Computed values

With SevenNet-0 (machine-learned potential), we obtain for Cs2SiF6 (cesium hexafluorosilicate) in Fm-3m a unit cell volume (36 atoms) of 743.9 Å³. Calculations on MoTeO6 in R-3 with r²SCANh yield a volume of the conventional unit cell (hexagonal axes) of 287.5 Å³, a number of formula units Z of 3 and a volume per atom of 11.98 Å³. With SCAN, we obtain for bütschliite K2CaC2O6 a cell volume V (hexagonal axes) of 449.0 Å³ and a number of formula units Z of 3. With DFT-r2SCAN, we obtain for post-perovskite sodium zinc fluoride a volume of the unit cell of 225.4 Å³ and a number of formula units Z of 4. With DFT-PBEsol, we obtain for In2AlN3 in P-3m1 a unit-cell volume of 133.7 Å³ and a number of atoms in the cell of 12. Calculations on rock-salt CdTe in Fm-3m with PBE+D4 yield a conventional cell volume of 222.4 Å³, a number of formula units Z of 4 and a volume per atom of 27.80 Å³. Calculations on HfRhSi in Pnma with TM yield a unit-cell volume (Z = 4) of 185.2 Å³. With DFT-PBEsol, we obtain for BeHg3TeS3 in R3m a volume of the unit cell (hexagonal axes) of 577.3 Å³, a number of atoms in the cell of 24 and a volume per atom of 24.05 Å³. With DFT-PBE, we obtain for K2MnCl6 (potassium hexachloromanganate(IV)) in Fm-3m a cell volume V of 972.4 Å³ and a number of atoms in the cell of 36. With rev-vdW-DF2, we obtain for Mo2SeTe3 in Imm2 a volume of the conventional unit cell of 587.7 Å³, a number of atoms in the cell of 24 and a volume per atom of 24.49 Å³. With DFT-r2SCAN, we obtain for ZnB3As3Se in R3m a cell volume V (hexagonal axes) of 381.4 Å³ and a number of atoms in the cell of 24. With DFT-PBEsol, we obtain for Pt2Mo-type VNi2 in Immm a unit-cell volume (Z = 2) of 65.93 Å³.